An aluminum monovacancy in chalcopyrite Ga₀.₅Al₀.₅As was studied in r2SCAN with HSE06 band edges (remark: further charges may be stable), where its emission width at 300 K (hole capture at charge -3) equals 0.20 eV.

A manganese-on-cadmium substitution in CdRbCl₃ [Pnma] was studied in r2SCAN+rVV10 with HSE06 band edges, where its emission width at 300 K (electron capture at charge +1) equals 0.56 eV.